Simulation summary

crystal  symmetry  functional  result
Sn2CdGd  #123  r²SCAN  magnetic moment 0.00 μB per atom
B2TeS2  #63  r²SCAN+rVV10  mass density 2.82 g/cc; energy above the convex hull of competing phases 267 meV atom⁻¹; energy of cohesion 4.38 eV atom⁻¹